Computed values

| Compound | Space group | Method | Result |
|---|---|---|---|
| rhombohedral NaCrSeS | R3m | r²SCAN | net magnetization 0.45 T |
| Na2NiV2O4F6·2H2O | P21/c | r²SCAN+U | net magnetization 0.11 T |
| Co2Si | Pnma | r²SCAN | net magnetization 0.57 T; spin polarization ratio at the Fermi energy (absolute value) 29 %; energy advantage of parallel spin alignment over the best alternative arrangement 16 meV per magnetic atom |
| Rb2CeCuF8 | P-1 | r²SCAN | net magnetization 0.059 T |
| monoclinic TlNiTc2O8 | C2/m | r²SCAN+U | net magnetization 0.059 T; degree of spin polarisation at the Fermi energy -100 % |
| tetragonal CaLa3Zn4 | P4/mmm | r²SCAN | net magnetization 0.012 T; degree of spin polarisation at the Fermi energy -4 % |
| orthorhombic Ni2PtNpO8 | Cmmm | r²SCAN+U | net magnetization 0.43 T; degree of spin polarisation at the Fermi energy 99 % |
| YMnTe3 | P21/m | r²SCAN+rVV10 | net magnetization 0.33 T; degree of spin polarisation at the Fermi energy 91 % |
| monoclinic Na2SrMnV2O8 | P21/c | r²SCAN+U | net magnetization 0.32 T |
| tetragonal Ti4MnCo | P4/mmm | r²SCAN | net magnetization 0.49 T; degree of spin polarisation at the Fermi energy -15 % |
| monoclinic La4CoO8 | C2/c | r²SCAN+U | net magnetization 0.064 T |
| tetragonal Sc3HfCu2 | P4mm | r²SCAN | net magnetization 0.15 T; degree of spin polarisation at the Fermi energy 28 % |
| monoclinic Ba6PtZn2 | P21/c | r²SCAN | net magnetization 0.002 T; degree of spin polarisation at the Fermi energy 12 % |
| La2TiPd4Sb3 | P-4m2 | r²SCAN | net magnetization 0.061 T; degree of spin polarisation at the Fermi energy -3 % |
| tetragonal WMnPd6 | P4/mmm | r²SCAN | net magnetization 0.50 T; degree of spin polarisation at the Fermi energy 41 % |
| Fe2CoNi8 | C2/m | r²SCAN | net magnetization 1.30 T; degree of spin polarisation at the Fermi energy -65 % |